## Si₄SnGe₃ (space group P1)
HSE06 results
unit-cell volume: 181.3 Å³
number of formula units Z: 1
volume per atom: 22.66 Å³